Within r2SCAN meta-GGA, Y4RhSn4 (space group C2/m) is found to have a unit cell volume (Z = 4) of 921.2 Å³ and a volume per atom of 25.59 Å³.

Mg1 Ni8 Zr3 (space group R3m) was studied in r2SCAN meta-GGA, where its volume of the conventional unit cell (hexagonal axes, 36 atoms) equals 484.6 Å³.

C1 Nb10 Si6 (space group P-31m) was studied in PET-OMat-S (machine-learned potential), where its unit cell volume (17 atoms) equals 265.5 Å³ and its volume per atom equals 15.61 Å³.

Within GGA-PBEsol, Cd1 Hg2 Te4 Zn1 (space group P-42m) is found to have a unit-cell volume (8 atoms) of 261.3 Å³.

Within r2SCAN meta-GGA, Cd1 Mg1 O2 (space group R-3m) is found to have a unit cell volume (hexagonal axes, 12 atoms) of 134.2 Å³.

Hf2Ni (space group I4/mcm) was studied in GGA-PBEsol, where its unit-cell volume equals 207.2 Å³ and its number of atoms in the cell equals 12.

Pb1 S4 Sn3 (space group Pm-3m) was studied in GGA-PBE, where its volume of the conventional unit cell equals 204.4 Å³, its number of formula units Z equals 1 and its volume per atom equals 25.55 Å³.

Within GGA-PBEsol, YAgZrS4 (space group Imma) is found to have a cell volume of 636.1 Å³, a number of atoms in the cell of 28 and a volume per atom of 22.72 Å³.

Within r2SCAN+U, F8 Li2 Pu1 U1 (space group I-4) is found to have a cell volume (Z = 2) of 322.8 Å³.

Within r2SCAN meta-GGA, Ba2 Mg3 O5 (space group Immm) is found to have a unit cell volume (Z = 2) of 279.0 Å³ and a volume per atom of 13.95 Å³.

Ga3 In1 P3 Sb1 (space group Amm2) was studied in vdW-DF2, where its unit-cell volume equals 428.8 Å³ and its number of formula units Z equals 2.

Within GGA-PBEsol, CsHF (space group C2/m) is found to have a volume of the unit cell (Z = 4) of 270.3 Å³ and a volume per atom of 22.52 Å³.

C1 Mo1 V1 (space group Pna21) was studied in r2SCAN meta-GGA, where its unit cell volume (Z = 4) equals 139.3 Å³ and its volume per atom equals 11.61 Å³.

As2 Be1 P1 Pb2 Sb1 Zn1 (space group P1) was studied in optPBE-vdW, where its conventional cell volume equals 215.0 Å³ and its number of formula units Z equals 1.

Within GGA-PBE, Al1 Nb1 O6 Pb2 (space group P4/mmm) is found to have a volume of the conventional unit cell (Z = 1) of 125.5 Å³.

Within r2SCAN meta-GGA, As1 Cu2 P1 S2 (space group C2221) is found to have a unit cell volume (Z = 4) of 434.6 Å³.

MgTiO3 (space group P4mm) was studied in GGA-PBEsol, where its conventional cell volume equals 61.14 Å³ and its number of atoms in the cell equals 5.

Within rVV10, SnGeBi4Te8 (space group C2/m) is found to have a unit cell volume of 972.7 Å³ and a number of formula units Z of 2.

NaCl-type ScSe was studied in GGA-PBEsol, where its volume of the conventional unit cell (8 atoms) equals 157.6 Å³.

chalcopyrite ZnGeAs2 was studied in PET-OMat-S (machine-learned potential), where its unit cell volume (16 atoms) equals 376.9 Å³ and its volume per atom equals 23.55 Å³.

B1 C3 Hf3 (space group P4/mmm) was studied in r2SCAN meta-GGA, where its volume of the conventional unit cell (Z = 1) equals 83.12 Å³ and its volume per atom equals 11.88 Å³.

Ga5 Ni1 Sc6 (space group Cmmm) was studied in PET-OMat-S (machine-learned potential), where its cell volume V (24 atoms) equals 442.7 Å³.

Within r2SCAN+rVV10, C19H18O2 (space group P21) is found to have a unit cell volume of 723.1 Å³, a number of formula units Z of 2 and a volume per atom of 9.270 Å³.

Within r2SCAN meta-GGA, C3 Ti2 V2 (space group C2/m) is found to have a unit cell volume of 151.4 Å³, a number of atoms in the cell of 14 and a volume per atom of 10.81 Å³.

Al3Si5N9O (space group Pbcm) was studied in r2SCAN meta-GGA, where its volume of the conventional unit cell (72 atoms) equals 737.5 Å³.

As3 H4 Mn1 N1 S6 (space group R3) was studied in r2SCAN meta-GGA, where its unit cell volume (hexagonal axes) equals 825.8 Å³ and its number of formula units Z equals 3.

antifluorite Mg2C was studied in HSE06 hybrid DFT, where its volume of the unit cell (Z = 4) equals 158.4 Å³ and its volume per atom equals 13.20 Å³.

Within r2SCAN meta-GGA, Ga4 Mo1 (space group Im-3m) is found to have a volume of the unit cell of 198.7 Å³ and a number of atoms in the cell of 10.

Within r2SCAN meta-GGA, Ba2PtPdSi4 (space group Amm2) is found to have a volume of the conventional unit cell (Z = 2) of 356.3 Å³.

gamma-PbGe4O9 was studied in HSE06 hybrid DFT, where its volume of the conventional unit cell equals 358.4 Å³, its number of formula units Z equals 2 and its volume per atom equals 12.80 Å³.

Within r2SCAN meta-GGA, As2 Cd2 Pb1 (space group P-3m1) is found to have a volume of the conventional unit cell of 127.2 Å³, a number of atoms in the cell of 5 and a volume per atom of 25.44 Å³.

Within r2SCAN meta-GGA, Cu2ZnSiSe2Te2 (space group Fmm2) is found to have a volume of the conventional unit cell of 761.8 Å³ and a number of atoms in the cell of 32.